Simulation summary

trigonal CrLaO6Pu (space group P-31c) by DFT-HSE06 => calculated Eg 1.87 eV
Fe3Ni2 (space group P4/mmm) by DFT (LDA) => calculated Eg 0.00 eV
triclinic Fe2O4Y (space group P-1) by DFT-HSE06 => calculated Eg 1.85 eV
orthorhombic AsHfSc (space group Pmm2) by DFT-PBEsol => calculated Eg 0.00 eV
cubic ordered Mg0.5Zn0.5Co2S4 (space group F-43m) by GW (G0W0 from r2SCAN) => calculated Eg 1.41 eV
monoclinic C12H18IN (space group P2_1) by DFT-HSE06 => calculated Eg 4.47 eV
monoclinic CdHK2Sb (space group P2_1/m), (100) surface, 14.1 Å film by DFT-HSE06 => calculated Eg 1.26 eV
rhombohedral ordered Sr0.75Ca0.25Rh2 (space group R3m) by DFT-r2SCAN => calculated Eg 0.00 eV
monoclinic As3GeSi2 (space group C2/m) by DFT-HSE06 => calculated Eg 1.37 eV
NbSnPt2S8 (space group P2/m) by DFT-HSE06 => calculated Eg 0.00 eV
NaPaN2 (space group R-3m) by DFT-HSE06 => calculated Eg 3.50 eV
hexagonal ScZn2 (space group P6_3/mmc) by r2SCAN+rVV10 => calculated Eg 0.00 eV